crystal & symmetry & system & experiment & functional & result \\
\hline
Fe & P6/mmm & (10-10) surface, 4.5 Å film & Fe (α (bcc), Im-3m): mean surface energy = 2.2 J/m² & MEAM (force field) & surface energy per unit area 1.98 J m-2 \\
Ag2CuIn & P4/mmm & - & - & r²SCAN & V/N 16.9 A^3/atom \\
Cs$_{5}$SbO & Immm, orthorhombic & 121Sb Mössbauer spectrum & - & r²SCAN+rVV10 & Sb Mössbauer shift δ (w.r.t. InSb) 0.68 mm/s; eQV_zz(Sb) -4.05 mm/s; V$_{zz}$(Sb) 9.24 ×10²¹ V/m²; quadrupole asymmetry parameter for antimony 0.40 \\
In$_{7}$Pt$_{2}$Pu & I4/mmm, tetragonal & - & - & r²SCAN & magnitude of the Pu spin magnetic moment with spin-orbit coupling 5.06 μB \\
W$_{3}$RuCN$_{3}$ & Amm2, orthorhombic & - & - & r²SCAN & crystallographic density D$_{x}$ 14.28 g/cm³; ⟨d$_{NN}$⟩ 2.127 Å; lattice parameter a 2.834 Å; unit-cell parameter b 5.735 Å; unit-cell parameter c 10.11 Å; mean Ru-site bond distance (CN = 6) 2.274 Å \\
C2H6AlCl3Se & Pbcm & - & - & r²SCAN+rVV10 & distance to the convex hull 36 meV/atom; E$_{coh}$ per atom 3.75 eV/atom; crystallographic density D$_{x}$ 2.04 g/cm³ \\
MnNi3 & R-3m & - & - & r²SCAN & ρλ along the worst axis 13.4 ×10⁻¹⁶ Ω m²; spin polarisation of the current 56 % \\
Al$_{3}$BN$_{4}$ & P$\bar{4}$3m, cubic & at 4.5 GPa & - & r²SCAN+D4 & V/N 9.0 A^3/atom \\